Simulation summary

| Formula | Symmetry | Theory | Result |
|---|---|---|---|
| Cs3Sr2NpO6 | C2/m | HSE06 hybrid DFT | computed E_g (direct) 3.04 eV |
| BaPdO3 | C2/m | r2SCAN shifted to the HSE06 gap | computed optical absorption onset relative to E_g 0.17 eV; direct absorption edge (α = 10 μm⁻¹) 2.78 eV; α_dir(589 nm) 0.00 per μm; photovoltaic efficiency limit of a 0.5 μm film from direct optical transitions 11.2 % |
| MgPt3Zn2 | Cmmm | r2SCAN meta-GGA | plasma frequency ω_p 6.75 eV; rms band velocity at the Fermi level 10.8 ×10⁵ m/s; ρλ 12.2 ×10⁻¹⁶ Ω m²; minimum plasma frequency 6.20 eV; largest principal plasma frequency 7.66 eV; product of bulk resistivity and mean free path (ρ_0λ) along the optimal axis 9.66 ×10⁻¹⁶ Ω m² |
| Na3PaV2Te6 | C2/m | r2SCAN+rVV10 | valence band effective density of states N_v at 300 K 6.6e+20 cm⁻³; ΔE to next VB (same spin) 0.00 eV; energy separation between the spin-up and spin-down valence-band maxima 0.49 eV |